We ran r2SCAN+U on Cs2AgCeI6 [Fm-3m] (remark: the magnetic order is undecided) and found that its maximum magnetic moment on an individual atom is 1.03 μB, its saturation magnetization is 0.03 T and its E(lowest non-FM order) − E(FM) is 0.0 meV per magnetic atom.
We ran PBEsol on ordered Sr0.5Ca0.5Fe2As2 [Cmmm] and found that its calculated VBM–CBM gap is 0.00 eV.